DFT-r2SCAN predicts that Au5Zn5Ga2 in P-1 has a volume of the conventional unit cell of 203.3 Å³ and a number of atoms in the cell of 12. r²SCAN+rVV10 gives KZnPuTe3 in Cmcm a volume of the conventional unit cell of 801.1 Å³ and a number of formula units Z of 4. MACE-MPA-0 (machine-learned potential) predicts that TaVCN in P3m1 has a unit cell volume (4 atoms) of 40.93 Å³. PET-OMat-S (machine-learned potential) predicts that PtGeO2 in R-3m has a unit cell volume (hexagonal axes, 12 atoms) of 152.3 Å³. r²SCAN+rVV10 predicts that Sc2BiTe in Pbcm has a cell volume V of 422.4 Å³ and a number of formula units Z of 4. CHGNet 0.3.0 (machine-learned potential) gives HfTiO4 in Pmn21 a unit cell volume (12 atoms) of 215.4 Å³ and a volume per atom of 17.95 Å³. PBEsol+U gives ZnZrF6 in R-3 a volume of the unit cell (hexagonal axes, 24 atoms) of 388.9 Å³. DFT-PBEsol predicts that CrB3 in R-3m has a unit cell volume (hexagonal axes, Z = 6) of 187.0 Å³. DFT-PBEsol predicts that In4P3As in Amm2 has a unit cell volume of 417.2 Å³ and a number of formula units Z of 2. DFT (LDA) gives Cs2ZrCl6 in P-3m1 a cell volume of 244.7 Å³, a number of formula units Z of 1 and a volume per atom of 27.18 Å³. DFT-r2SCAN predicts that LiCaIrH6 in F-43m has a volume of the conventional unit cell of 343.4 Å³ and a number of formula units Z of 4. r²SCAN+rVV10 gives Mg4CrO4N in I4/mmm a unit-cell volume (Z = 2) of 182.6 Å³ and a volume per atom of 9.130 Å³. DFT-r2SCAN predicts that Ag4Ir6O19 in I23 has a unit-cell volume of 763.9 Å³, a number of formula units Z of 2 and a volume per atom of 13.17 Å³. DFT-r2SCAN gives AlSc2N3 in P-3m1 a cell volume V of 62.34 Å³ and a number of formula units Z of 1. DFT-r2SCAN gives L12 ThRh3 a volume of the conventional unit cell of 69.20 Å³ and a number of formula units Z of 1. DFT-PBE predicts that Ta2TiC3 in P-3m1 has a unit cell volume of 65.47 Å³, a number of atoms in the cell of 6 and a volume per atom of 10.91 Å³. DFT-PBEsol gives ReB4 in P63/mmc a cell volume V of 79.40 Å³ and a number of formula units Z of 2. RPBE predicts that Bi2Mo3O12 in P21/c (remark: it relaxed far from the starting structure) has a cell volume V (68 atoms) of 1299 Å³ and a volume per atom of 19.10 Å³. DFT-PBEsol gives Al2W3 in C2/m a unit cell volume (10 atoms) of 153.0 Å³ and a volume per atom of 15.30 Å³. DFT-r2SCAN gives RbLiCdO2 in C2/m a unit-cell volume (Z = 4) of 324.6 Å³. vdW-DF2 gives NiPdP in P-62m a conventional cell volume (Z = 3) of 133.6 Å³. DFT-PBEsol gives Ag5AuSn2 in Amm2 a unit cell volume (Z = 2) of 298.3 Å³. CHGNet 0.3.0 (machine-learned potential) gives InAl3P4 in I4/mmm a cell volume of 282.6 Å³ and a number of formula units Z of 2. r²SCAN+rVV10 predicts that Mg4Te3S in Pmm2 has a cell volume (8 atoms) of 242.2 Å³.